δ-TiH2, (111) face, film thickness 15.2 Å by GGA-PBEsol → surface energy 1.53 J/m²